Computed values

- IrGaB (space group Cmcm, no. 63): r2SCAN meta-GGA partial DOS of Ir 5d states at EF per eV and Ir atom 0.35, partial DOS of Ga 4s states at EF per eV and Ga atom 0.11, partial DOS of Ga 4p states at EF per eV and Ga atom 0.23, partial DOS of B 2p states at EF per eV and B atom 0.10
- YPd₇Si₂ (space group I4/mmm, no. 139): r2SCAN meta-GGA unscreened Drude plasma energy 4.20 eV, minimum principal-axis bare plasma energy ħω_p,min 3.96 eV, fraction of incident sunlight absorbed by an opaque specimen 45 %, visible light transmission (VLT) through a 10 nm film 20 %, bandwidth of hyperbolic dispersion 0.00 eV, average interband dielectric loss factor ε″ over the 800–2500 nm band 25
- LiAgCrO₄ (space group I4̄, no. 82), uniaxial strain ε = +1.2% along [001]: WC atomic volume 14.4 Å3/atom
- PtIn₈O₈ (space group Fm3̄m, no. 225): HSE06 hybrid DFT computed band gap 1.76 eV
- Sc4GaAlO (space group Cmcm): r2SCAN meta-GGA partial DOS of Sc 3d states at EF per eV and Sc atom 0.30, partial DOS of Ga 4s states at EF per eV and Ga atom 0.004, partial DOS of Ga 4p states at EF per eV and Ga atom 0.065, partial DOS of Al 3p states at EF per eV and Al atom 0.082, partial DOS of O 2p states at EF per eV and O atom 0.009
- V₂SiTe₄ (space group P2₁/c, no. 14): r2SCAN+rVV10 effective mass mn* for electrons 4° away from the a axis 1.1 mₑ, me* at 4° from the ab-plane normal 3.0 mₑ, me* along b 4.7 mₑ
- FrLuO₂ (space group P6₃/mmc, no. 194): HSE03+SOC minimum optical phonon frequency ω_min at the Γ point (imaginary modes negative) 31.67 cm-1
- monoclinic AlNbO₄, O self-interstitial: HSE06 hybrid DFT (1+/2+) level relative to the valence band maximum 0.75 eV, (1+/2+) level's depth below the conduction band minimum 4.37 eV, (0/1+) level relative to the valence band maximum 1.92 eV, (0/1+) level's depth below the conduction band minimum 3.20 eV, (2-/0) level relative to the valence band maximum 3.03 eV, (2-/0) level's depth below the conduction band minimum 2.09 eV
- ZnBeS₂ (space group R3m, no. 160): r2SCAN meta-GGA occupation n_3d per Zn atom 10, Zn 3d-band center vs. VBM (occupied states) -6.29 eV, occupation n_3p per S atom 4.9, S 3p-band center vs. VBM (occupied states) -2.91 eV
- L12 Pt₃Sn (space group Pm3̄m, no. 221): HISS minimum optical phonon frequency ω_min at the Γ point (imaginary modes negative) 100.0 cm-1
- ScCoPdZn (space group F4̄3m, no. 216): r2SCAN meta-GGA DOS(EF) 0.35 per eV per atom
- CaIn₂P₂ (space group P6₃/mmc, no. 194): r2SCAN meta-GGA Δa/a (%) per 1% ΔV/V 0.33, Δc/c (%) per 1% ΔV/V 0.34
- Zn₂SnO₄ (space group Pbam, no. 55): optB86b-vdW (remark: doubtful: it includes the strain energy of another functional's geometry) formation energy per atom -1.70 eV atom⁻¹
- VNbO₄ (space group I4₁/a, no. 88): GGA-PBEsol atomic volume 9.9 Å3/atom
- KTe₆ (space group C2/c, no. 15): r2SCAN+rVV10 DOS(EF) 0.13 per eV per atom
- Rb₂C₂ (space group Pnma, no. 62): r2SCAN meta-GGA energy separation ΔE to the next valence band 0.00 eV
- Au₆GaSi (space group P1̄, no. 2): r2SCAN meta-GGA DOS(EF) 0.34 per eV per atom
- LaSe₂S (space group Cmcm, no. 63): r2SCAN+rVV10 unscreened Drude plasma energy 6.68 eV, minimum principal-axis bare plasma energy ħω_p,min 0.25 eV, lowest plasmon excitation energy 8.61 eV, −Re(ε)/Im(ε) at a wavelength of 633 nm 3.3, fraction of incident sunlight absorbed by an opaque specimen 36 %
- NbRh (space group P2/m, no. 10), Ti substitutional on Nb (site 1 of 2), 1-in-12 replacement: r2SCAN meta-GGA (remark: doubtful: the cells may differ in a second way, such as a distortion that only some of them made, so their differences needn't come from the stated change) N(E) within ~0.4 eV of EF 0.785 states/eV per atom
- LaNb7O19 (space group P321): r2SCAN meta-GGA Bader partial charge averaged over La sites 2.25 e, Bader partial charge averaged over Nb sites 2.92 e, Bader partial charge averaged over O sites -1.19 e
- 1T-VSe₂ (space group P3̄m1, no. 164), Te substitutional on Se, 1-in-18 replacement: PET-OMat-S (machine-learned potential) (remark: doubtful: it includes the strain energy of another functional's geometry) ΔE_sub 0.49 eV
- monoclinic BaCO3 (space group P21/m): GGA-PBEsol minimum optical phonon frequency ω_min at the Γ point (imaginary modes negative) 62.96 cm-1
- K₃Sr(CO₃)(PO₄) (space group P2₁/m, no. 11): r2SCAN meta-GGA EFG Vzz (P) 0.33 ×10²¹ V/m², quadrupole asymmetry parameter for phosphorus 0.24
- IrTaO₅ (space group P2₁/c, no. 14): r2SCAN+rVV10 atomic volume 11.1 Å3/atom